{"formula": "Cu2NiSiSe4", "sg": "Fmm2, No. 42", "xc": "SevenNet-0 (machine-learned potential)", "unit cell volume [Å³]": 662.5, "number of atoms in the cell": 32}
{"formula": "Bi4Se4TeS", "sg": "C2/m", "xc": "rev-vdW-DF2", "unit cell volume (20 atoms) [Å³]": 589.3}